DFT results

We ran HSE06 hybrid DFT on a neutral interstitial O atom in Ag2 Ca1 Cu9 [C2/m, no. 12] (supercell of 36 atoms) and found that its density of states N(E) averaged over approximately E_F ± 0.4 eV is 0.237 states/eV per atom.
When Hf3TiCN3 [Pmmm] is calculated with AM05, the density of states N(E) averaged over approximately E_F ± 0.2 eV is 0.364 states/eV per atom.